Calculated properties

compound & space group & case & functional & result \\
\hline
NaNbS2 & P63/mmc & - & r2SCAN & static εr 12.1 \\
LuPo (lutetium polonide) & P63/mmc & - & HSE06 & C33 88.39 GPa; C44 28.67 GPa; Poisson's ratio from the Hill-averaged bulk and shear moduli 0.292; aggregate compressional wave velocity VP 2.922 km/s; polycrystalline transverse sound velocity 1.584 km/s; Debye temperature ΘD from the average sound velocity 168.5 K \\
BaCuFeF6 & Pnma & - & r²SCAN+U & crystal density 4.94 g/cm³; Fermi-level density of states 0.193 per eV per atom \\
NbFe2Co8 & C2/m & [010], [100] shear strain component = +1.8% & PBEsol & theoretical band gap Eg 0.00 eV \\
Cr2RhN & P-6m2 & - & r2SCAN & Vzz(N) -0.88 ×10²¹ V/m²; EFG asymmetry (N) 0.58; magnitude of the N quadrupole coupling constant 0.433 MHz; position of the highest-frequency peak in the nitrogen NQR spectrum 0.387 MHz \\
Pm-3m Na3OCl(110) on I-42d CuGaTe2(110) & - & - & r²SCAN+rVV10 & W_sep 1.04 J m⁻²; minimum atom–atom distance between film and substrate 1.81 Å; interface dipole potential -3.12 eV \\
Pb3GeO5 & P21 & - & r2SCAN & elastic modulus c44 26.5 GPa; elastic modulus c55 27.6 GPa; elastic modulus c66 32.9 GPa; elastic modulus c15 2.7 GPa; elastic modulus c25 2.3 GPa; elastic modulus c35 0.3 GPa \\
Y2Mo3Ge4 & P21/c & (011) surface & r2SCAN & workfunction 3.49 eV \\